Ta3Mo gate electrode on a-Al2O3 by r²SCAN with HSE06 band edges (remark: a learned potential made the glass; doubtful) → hole barrier 4.53 eV
amorphous Ca2Sc2O5 on GaN by r²SCAN with hybrid band edges (remark: a learned potential made the glass) → hole barrier 1.00 eV
Hf3Ni gate electrode on a-SiO2 by r²SCAN with HSE06 band edges (remark: a learned potential made the glass; doubtful) → hole barrier 5.57 eV
a-B0.8Hf0.2O1.37N0.15 on top of GaN by r²SCAN with hybrid band edges (remark: a learned potential made the glass) → hole barrier 1.259 eV
crystalline MoNbC2 gate electrode on a-HfO2, interfacial oxygen 2 nm⁻² by r²SCAN with HSE06 band edges (remark: a learned potential made the glass; doubtful) → hole barrier 2.757 eV